DFT results

## ScAl7N8 (Cm)
r²SCAN results
k²_max (thickness-shear mode): 9.8 %
maximum e31,f: 1.29 C/m²
maximum energy harvesting figure of merit: 17.1 GPa

## LaWN3 (R3c)
r²SCAN results
k²_max (thickness-shear mode): 58.2 %
maximum e31,f: 13 C/m²
maximum energy harvesting figure of merit: 96.3 GPa